* telluronevskite (Bi3TeSe2): HSE unit cell volume 391.9 Å³, number of formula units Z 2
* MoCo4Al5 in P4/mmm: HSE03 volume of the conventional unit cell 118.8 Å³, number of formula units Z 1, volume per atom 11.88 Å³
* AlInPAs in R3m, no. 160: SevenNet-l3i5 (machine-learned potential) cell volume (hexagonal axes) 296.6 Å³, number of atoms in the cell 12, volume per atom 24.72 Å³
* MoTiSiC3 in P3m1, no. 156: PET-OMat-S (machine-learned potential) unit cell volume (12 atoms) 146.0 Å³
* Mn4Ca4P3 in Cmcm, no. 63: GGA-PBE volume of the unit cell 839.1 Å³, number of atoms in the cell 44
* ZnLiPtPd in I4/mmm, no. 139: r²SCAN unit cell volume (Z = 4) 213.8 Å³
* TiZrHfBa3O9 in P3m1, no. 156: r²SCAN volume of the conventional unit cell 210.2 Å³, number of formula units Z 1
* Pb2Rb2H5Br in P4/mmm, no. 123: GGA-PBE cell volume V (Z = 1) 244.3 Å³, volume per atom 24.43 Å³